Calculated properties

- L12 NbRh$_3$: MACE-MPA-0 (machine-learned potential) unit cell volume (4 atoms) 59.82 Å³, volume per atom 14.96 Å³
- Lu$_6$CN$_2$ (C2/m): r2SCAN meta-GGA unit cell volume 343.6 Å³, number of atoms in the cell 18, volume per atom 19.09 Å³
- MgHf$_2$Sn (P4/mmm): optB86b-vdW unit cell volume 83.90 Å³, number of atoms in the cell 4, volume per atom 20.98 Å³
- Cu$_2$Ga$_2$STe$_3$ (C2): N12 unit-cell volume (16 atoms) 393.6 Å³
- Mn$_2$O$_4$H (P2/m): r²SCAN+U unit cell volume 61.95 Å³, number of atoms in the cell 7
- Rb$_2$PdSe$_6$ (P4$_2$/m): r²SCAN+rVV10 unit-cell volume 523.6 Å³, number of atoms in the cell 18
- Pd5O8 (F-43m): HSE06 hybrid DFT unit cell volume (Z = 4) 654.2 Å³, volume per atom 12.58 Å³
- TiTaRu$_4$Al$_2$ (P4/mmm): DFT (PBE) conventional cell volume 115.5 Å³, number of formula units Z 1, volume per atom 14.44 Å³